Calculated properties

1. Ca3Ag6In5 in Immm: r²SCAN density 6.91 g/cm³, energy above competing phases 19 meV/atom, cohesive energy 2.87 eV/atom, states at Fermi level 0.41 per eV per atom
2. Ni3RuSb3 in P63/mmc: r2SCAN+rVV10 density 9.01 g/cm³, energy above competing phases 288 meV/atom, cohesive energy 4.20 eV/atom, states at Fermi level 0.45 per eV per atom
3. KGe3As3 in Pnma: r²SCAN density 4.25 g/cm³, energy above competing phases 18 meV/atom, cohesive energy 3.26 eV/atom
4. Nb2Fe in I41/amd: r²SCAN density 8.26 g/cm³, energy above competing phases 179 meV/atom, cohesive energy 5.68 eV/atom, states at Fermi level 0.98 per eV per atom
5. Nd2MgNiO6 in P21/c: r2SCAN+U density 6.95 g/cm³
6. PbCd4Se5 in R3m: r²SCAN density 5.673 g/cm³, mean distance to the nearest neighbour 2.684 Å, lattice constant a 4.363 Å, lattice constant c 56.03 Å, mean distance from the Se site to its first shell of neighbours 2.701 Å
7. ZrAuGe2 in P4/nmm: r²SCAN density 9.92 g/cm³
8. Sr6TiIr2O12 in C2/m: r²SCAN density 6.62 g/cm³
9. Rh2HfGa in Fm-3m: r²SCAN density 12.3 g/cm³
10. VCr2Cu in Cmme: r²SCAN density 7.16 g/cm³, energy above competing phases 18 meV/atom, cohesive energy 3.87 eV/atom, states at Fermi level 0.52 per eV per atom
11. Tb(SO3)F in P21/m: r²SCAN density 4.39 g/cm³, energy above competing phases 81 meV/atom
12. amorphous In70Ge24Zr6 oxide: r2SCAN+rVV10 (remark: a learned potential made the glass) density 6.215 g/cm³, Young's modulus 99.072 GPa, mean coordination of the cations 5.448, mean bond length 2.087 Å, formation energy -1.904 eV/atom